Simulation summary

GaAlP2 (P-4m2); GFN1-xTB (tight binding); unit cell volume (4 atoms): 87.70 Å³
PbSrO2 (P4/mmm); r²SCAN; cell volume V (Z = 1): 69.63 Å³
Cr2BaTl2O8 (R-3m); r²SCAN; unit cell volume (hexagonal axes, 39 atoms): 637.7 Å³; volume per atom: 16.35 Å³
Sn2In3Ag4Sb (P3m1); r²SCAN; cell volume V (10 atoms): 240.8 Å³
W2CuN3 (P-6m2); r²SCAN; unit-cell volume: 64.62 Å³; number of formula units Z: 1; volume per atom: 10.77 Å³
BaNaP (P-62m); optB86b-vdW; volume of the conventional unit cell: 250.6 Å³; number of formula units Z: 3; volume per atom: 27.84 Å³
Fe3MnN4 (P4mm); r²SCAN; volume of the unit cell: 73.20 Å³; number of atoms in the cell: 8
Ca4LaRu2ICl (I4/mcm); GGA-PBEsol; unit cell volume (36 atoms): 945.0 Å³
Ga2Al2P3Sb (C2); LDA; unit cell volume: 346.7 Å³; number of atoms in the cell: 16
Pd5Mo (Cmmm); r²SCAN; conventional cell volume: 179.2 Å³; number of formula units Z: 2; volume per atom: 14.93 Å³
Th6Sb3AsP2 (C2/m); r2SCAN+rVV10; cell volume V (Z = 2): 689.0 Å³
Cu2ZnSnTe2S2 (C2); r2SCAN+rVV10; cell volume V: 376.8 Å³; number of atoms in the cell: 16
Bi2Ba5OSe (P4/mmm); GGA-PBEsol; volume of the unit cell (Z = 1): 329.3 Å³
Bi2Ag3AsS6 (P-3m1); PET-OMat-S (machine-learned potential); unit cell volume: 257.7 Å³; number of formula units Z: 1
SnZrPtSe6 (P-31c); r2SCAN+rVV10; unit cell volume: 450.6 Å³; number of formula units Z: 2
MoW2O9 (Cmmm); PET-MAD-S 1.6 (machine-learned potential); unit-cell volume (24 atoms): 357.5 Å³
InGaSb (P63/mmc); rSCAN; unit cell volume (Z = 2): 146.6 Å³
SnGe6Pb (P3m1); r²SCAN; unit cell volume: 212.4 Å³; number of formula units Z: 1
chalcopyrite CuAlSe2 (I-42d); r2SCAN+D3; conventional cell volume: 340.2 Å³; number of formula units Z: 4
Pb3Be2S5 (I4/mmm); GGA-PBEsol; volume of the conventional unit cell: 432.7 Å³; number of formula units Z: 2
LuOF (R-3m); r²SCAN; unit cell volume (hexagonal axes): 222.8 Å³; number of atoms in the cell: 18
CaGe2O5 (Pbam); r2SCANh; cell volume V: 344.0 Å³; number of atoms in the cell: 32
PtPdSi (P63/mmc); SevenNet-l3i5 (machine-learned potential); conventional cell volume (Z = 2): 87.71 Å³
NiKCsAs2 (Cmcm); r²SCAN; unit cell volume: 604.4 Å³; number of formula units Z: 4
Cu2Mg2Ba3As4 (P-3m1); HSE; cell volume (Z = 1): 285.5 Å³
Ni3Ir2Cu (Fddd); r²SCAN; cell volume: 579.4 Å³; number of formula units Z: 8; volume per atom: 12.07 Å³
ZrHfGe2As2 (P4mm); HSE; volume of the unit cell (6 atoms): 111.1 Å³
MoW2Si6 (C2/m); MACE-MPA-0 (machine-learned potential); unit-cell volume (Z = 2): 243.5 Å³
Ta6Mo5Co (Immm); GGA-PBEsol; unit cell volume: 382.2 Å³; number of atoms in the cell: 24
BiZnTa (I4/mmm); PET-OMat-S (machine-learned potential); unit cell volume: 255.2 Å³; number of formula units Z: 4; volume per atom: 21.27 Å³
Hf3SnGe4 (P-43m); r²SCAN; volume of the unit cell: 228.6 Å³; number of formula units Z: 1
CsGeO6Br (P312); AM05; unit cell volume: 146.4 Å³; number of formula units Z: 1